Computed values

* orthorhombic bismuth antimonate (Cmmm): rev-vdW-DF2 unit-cell volume (Z = 2) 175.1 Å³
* Bi3O4Cl (P4/mmm): DFT (PBEsol) volume of the unit cell 137.1 Å³, number of atoms in the cell 8
* tetragonal BiAu (I4/m): DFT (r2SCAN) volume of the conventional unit cell 431.4 Å³, number of formula units Z 8, volume per atom 26.96 Å³
* tetragonal Al3Cr (I4/mmm): r²SCAN-L volume of the unit cell (8 atoms) 114.8 Å³, volume per atom 14.35 Å³
* tetragonal Mo4W2TaTi (P4/mmm): EAM (force field) unit-cell volume (Z = 1) 129.9 Å³, volume per atom 16.23 Å³
* zinc telluride: DFT (PBEsol) volume of the unit cell 223.2 Å³, number of atoms in the cell 8, volume per atom 27.90 Å³
* wurtzite BeO (P63mc): HISS+SOC unit-cell volume 27.04 Å³, number of atoms in the cell 4
* hexagonal GaCdGd (P-62m): DFT (r2SCAN) unit cell volume (9 atoms) 202.2 Å³
* tetragonal AlNaSi (P4/nmm): PET-OMAD-S (machine-learned potential) volume of the unit cell 123.3 Å³, number of formula units Z 2
* Ti3Al2O (P4132): DFT (r2SCAN) cell volume V (24 atoms) 326.4 Å³
* rhombohedral GaZn2NiSc4 (R-3m): DFT (r2SCAN) volume of the conventional unit cell (hexagonal axes) 425.8 Å³, number of formula units Z 3
* Cu2ZnSnSe4 (I-42m): vdW-DF3-opt2 conventional cell volume (16 atoms) 373.9 Å³
* monoclinic NiKSO4 (C2/m): PBE+U conventional cell volume 425.3 Å³, number of atoms in the cell 28, volume per atom 15.19 Å³
* In4Ga2As3Sb3 (Cm): PET-MAD-S 1.6 (machine-learned potential) unit cell volume (24 atoms) 710.0 Å³
* orthorhombic LiSi2N3 (Cmc21): PET-OMat-S (machine-learned potential) cell volume (24 atoms) 237.4 Å³, volume per atom 9.891 Å³
* monoclinic Sn4SSe2Te (P2/m): HISS unit-cell volume (8 atoms) 221.2 Å³, volume per atom 27.65 Å³
* KBaBP2O8 (Cc): DFT (r2SCAN) unit-cell volume (52 atoms) 747.2 Å³
* cubic NiMoWNb (F-43m): DFT (PBE) unit-cell volume (Z = 4) 245.6 Å³
* VS2 (R3m): HSE06+D3(BJ) conventional cell volume (hexagonal axes) 145.7 Å³, number of formula units Z 3, volume per atom 16.19 Å³
* monoclinic HgCdBr4 (C2/m): PBE+D3(BJ) volume of the conventional unit cell (12 atoms) 355.1 Å³, volume per atom 29.59 Å³
* monoclinic CuOHBr (P21/c): HSE06+D3 conventional cell volume (16 atoms) 233.4 Å³, volume per atom 14.59 Å³
* rock salt strontium monosulfide: r²SCAN+rVV10 unit cell volume (Z = 4) 217.8 Å³
* Y2Ru2Ge2C (C2/m): DFT (r2SCAN) cell volume 244.6 Å³, number of atoms in the cell 14, volume per atom 17.47 Å³
* tetragonal In2AuBaGe (I4mm): OFR2 unit cell volume (Z = 2) 252.7 Å³
* trigonal Nb4CS3 (P3m1): PET-MAD-S 1.6 (machine-learned potential) cell volume V (16 atoms) 236.8 Å³, volume per atom 14.80 Å³
* monoclinic Cd5Co2Hf4 (P2/m): DFT (r2SCAN) unit cell volume 214.1 Å³, number of atoms in the cell 11
* tetragonal Nb2SrPbO6 (I-42m): DFT (PBE) volume of the unit cell 269.4 Å³, number of atoms in the cell 20
* trigonal Bi2VCr (P-3m1): SevenNet-0 (machine-learned potential) (remark: doubtful: it relaxed to a cell whose proportions differ from the given one's by over 8%) unit cell volume 92.25 Å³, number of formula units Z 1
* trigonal In2GaAs2Sb (P3m1): DFT (r2SCAN) unit cell volume 172.8 Å³, number of atoms in the cell 6, volume per atom 28.80 Å³
* orthorhombic Mo3W (Immm): PET-OMAD-S (machine-learned potential) volume of the conventional unit cell (8 atoms) 123.4 Å³
* orthorhombic Cu3Ni2La3 (Cmcm): DFT (r2SCAN) unit-cell volume 668.5 Å³, number of formula units Z 4
* AgCuAl2Te4 (I-42m): r²SCAN+rVV10 unit cell volume 456.5 Å³, number of formula units Z 2